{"compound": "monoclinic Ag(C8H6ON4S)(PF6)", "space_group": "Cm", "method": "r²SCAN+rVV10", "mean Bader basin volume (S) [Å³]": 15.5, "mean Bader basin volume (F) [Å³]": 14.1}
{"compound": "orthorhombic AuMg2Pd3", "space_group": "Cmmm", "method": "r²SCAN", "mean Bader basin volume (Mg) [Å³]": 5.5, "mean Bader basin volume (Pd) [Å³]": 21.1, "mean Bader basin volume (Au) [Å³]": 20.4}